{"compound": "Mo2Zr Laves phase", "system": "Mo_Zr + Zr_Mo antisite pair, charge: 0", "method": "r2SCAN", "energy cost of swapping two nearby atoms [eV]": 2.13}
{"compound": "calcium iridium silicide Ca2Ir2Si", "space_group": "C2/c", "system": "Ir_Si + Si_Ir antisite pair, charge: 0", "method": "r2SCAN", "energy cost of swapping two nearby atoms [eV]": 2.38}
{"compound": "ruthenium silicide Ru5Si3", "space_group": "Pbam", "system": "Ru_Si + Si_Ru antisite pair, charge: 0", "method": "r2SCAN", "energy cost of swapping two nearby atoms [eV]": 1.01}
{"compound": "2H-YCuO2", "space_group": "P63/mmc", "system": "Cu and Y on each other's sites, charge: 0", "method": "r2SCAN", "remark": "ends as another defect, in which an exchanged atom lies far from the site that it was given", "energy cost of swapping two nearby atoms [eV]": 2.94}
{"compound": "vanadium boride V3B4", "space_group": "Immm", "system": "B–V antisite pair, charge: 0", "method": "r2SCAN", "remark": "ends as another defect, in which an exchanged atom lies far from the site that it was given", "energy cost of swapping two nearby atoms [eV]": 7.47}
{"compound": "BiAlO3", "space_group": "No. 160", "system": "Al and Bi on each other's sites, charge: 0", "method": "r2SCAN", "remark": "ends as another defect, in which an exchanged atom lies far from the site that it was given; Another defect let the crystal relax to a form that is 3 meV per atom lower, so the crystal is unstable at 0 K, and these numbers are for the undistorted form", "energy cost of swapping two nearby atoms [eV]": 3.67}
{"compound": "ThAgIn intermetallic", "space_group": "P6_3/mmc", "system": "Ag_In + In_Ag antisite pair, charge: 0", "method": "r2SCAN", "energy cost of swapping two nearby atoms [eV]": 0.11}
{"compound": "L12 In3Yb", "system": "In_Yb + Yb_In antisite pair, charge: 0", "method": "r2SCAN", "energy cost of swapping two nearby atoms [eV]": 2.22}
{"compound": "Fe5Al8", "space_group": "I-43m", "system": "Al and Fe on each other's sites, charge: 0", "method": "r2SCAN", "energy cost of swapping two nearby atoms [eV]": 0.39}
{"compound": "β-Li3PO4", "space_group": "Pmn2_1", "system": "O_P + P_O antisite pair, charge: 0", "method": "r2SCAN", "remark": "ends as another defect, in which an exchanged atom lies far from the site that it was given", "energy cost of swapping two nearby atoms [eV]": 14.34}
{"compound": "LaZnSn intermetallic", "space_group": "P6_3/mmc", "system": "Sn_Zn + Zn_Sn antisite pair, charge: 0", "method": "r2SCAN", "energy cost of swapping two nearby atoms [eV]": 1.16}
{"compound": "scandium zirconium nitride Sc2Zr2N3", "space_group": "C2/m", "system": "Sc_Zr + Zr_Sc antisite pair, charge: 0", "method": "r2SCAN", "energy cost of swapping two nearby atoms [eV]": -0.24}
{"compound": "lead zirconium titanium oxide Pb4Zr3TiO12", "space_group": "I4mm", "system": "Ti_Zr + Zr_Ti antisite pair, charge: 0", "method": "r2SCAN", "remark": "Another defect let the crystal relax to a form that is 3 meV per atom lower, so the crystal is unstable at 0 K, and these numbers are for the undistorted form", "energy cost of swapping two nearby atoms [eV]": -0.13}
{"compound": "BaTa4O6", "space_group": "P4/mmm", "system": "Ba and Ta on each other's sites, charge: 0", "method": "r2SCAN", "remark": "ends as another defect, in which an exchanged atom lies far from the site that it was given", "energy cost of swapping two nearby atoms [eV]": 7.93}
{"compound": "Ca2B6O11", "space_group": "P2_1/c", "system": "B_Ca + Ca_B antisite pair, charge: 0", "method": "r2SCAN", "remark": "ends as another defect, in which an exchanged atom lies far from the site that it was given", "energy cost of swapping two nearby atoms [eV]": 4.50}
{"compound": "BiRhSe", "space_group": "P213", "system": "Bi and Rh on each other's sites, charge: 0", "method": "r2SCAN", "energy cost of swapping two nearby atoms [eV]": 3.76}
{"compound": "Heusler ScPd2Sn", "space_group": "Fm-3m", "system": "Pd and Sc on each other's sites, charge: 0", "method": "r2SCAN", "energy cost of swapping two nearby atoms [eV]": 1.84}
{"compound": "double perovskite Ba2NiMoO6", "space_group": "Fm-3m", "system": "Mo and Ni on each other's sites, charge: 0", "method": "r²SCAN+U", "energy cost of swapping two nearby atoms [eV]": 2.91}
{"compound": "calcium copper oxide CaCu2O3", "space_group": "Cmmm", "system": "Ca_Cu + Cu_Ca antisite pair, charge: 0", "method": "r2SCAN", "remark": "ends as another defect, in which an exchanged atom lies far from the site that it was given", "energy cost of swapping two nearby atoms [eV]": 2.12}
{"compound": "Sm2ErYP4", "space_group": "P2/m", "system": "Er and Y on each other's sites, charge: 0", "method": "r2SCAN", "energy cost of swapping two nearby atoms [eV]": 0.00}